Simulation summary

At the DFT-PBEsol level, cubic GaSb (+1.5% biaxial strain in the (110) plane) (remark: doubtful) shows an ε⊥ (normal to the (110) plane) of -0.964 %.